Computed values

| Compound | Symmetry | Method | Remark | Result |
|---|---|---|---|---|
| NbVS4 | Pm, #6 | r²SCAN+rVV10 | - | total magnetic moment per formula unit 0.00 μB |
| PdSn17Se36 | P-3m1 | r²SCAN+rVV10 | - | net magnetic moment per formula unit 0.00 μB |
| cubic perovskite RbGeI3 | - | r2SCAN | - | total magnetic moment 0.00 μB per formula unit |
| CuH | Fm-3m | r²SCAN+rVV10 | - | magnetic moment 0.00 μB/formula unit |
| AlMoO3 | R-3, #148 | r2SCAN | - | net moment 0.00 μB per formula unit |
| KPbP | P63mc, #186 | r²SCAN+rVV10 | - | magnetic moment per formula unit 0.00 μB |
| B2 CoAl | - | r2SCAN | - | total spin moment per formula unit 0.11 μB |
| YWN3 | R3c, #161 | r2SCAN | - | net moment 0.00 μB per formula unit |
| hexagonal Gd2O3 | P-3m1 | HSE06 | other calculations of this phase find no net moment | net magnetic moment per formula unit 14.0 μB |
| Sr2HfIrO6 | C2/m | PBEsol | - | magnetic moment 0.79 μB per formula unit |
| Sc3MnC4 | Immm, #71 | r2SCAN | - | net moment per formula unit 0.00 μB |
| Mg30NiCoO32 | P4/mmm, #123 | r²SCAN+U | - | net magnetic moment 1.00 μB/formula unit |